| formula | symmetry | functional | L* value | redness (a*) | CIELAB yellow-blue coordinate b* | C* value in CIELAB color space |
|---|---|---|---|---|---|---|
| La2CuAl7 | P-4m2 | r²SCAN | 83 | 1 | 2 | 2 |